First-principles data

| compound | space group | method | result |
|---|---|---|---|
| GaRu2Sc8 | Imm2, #44 | DFT-r2SCAN | modulus of rigidity 28.3 GPa; modulus of elasticity 76.3 GPa; Poisson ratio (ν) 0.35; ρ 4.62 g/cm3; K 84.0 GPa; universal elastic anisotropy (AU) 0.96 |
| Co (0001)/MgWO4 (−111) interface | - | r2SCAN+rVV10 | interlayer distance at the interface 1.66 Å |
| SrCaTeSe | R3m | r2SCAN+rVV10 and r2SCAN | maximum thickness-shear electromechanical coupling coefficient k² 0.2 %; maximum effective transverse piezoelectric coefficient e31,f 0.06 C/m²; largest energy harvesting figure of merit e31,f²/ε 0.04 GPa |
| SnAu2CdS4 | Pmma, #51 | DFT-r2SCAN | total magnetic moment per atom 0.0 Bohr magnetons per atom |
| LaLuPBi | R3m | WC | calculated E_gap 0.0 eV |
| ScYGe2O7 | C2, #5 | r2SCAN shifted to the HSE06 gap | principal index of refraction at λ = 589 nm with vibration direction 8° from c 1.80; refractive index at 589 nm for light polarized along b 1.83; refractive index (589 nm, nearly ⊥ bc plane) 1.84 |
| ZnN | F-43m, #216 | DFT-PBEsol | mean atomic volume 12 Å³/atom |
| Co2ScB2 | I4/mmm, #139 | DFT-r2SCAN | second-order elastic constant C11 379 GPa; second-order elastic constant C12 142 GPa; second-order elastic constant C13 103 GPa; second-order elastic constant C33 252 GPa; second-order elastic constant C44 147 GPa; second-order elastic constant C66 208 GPa |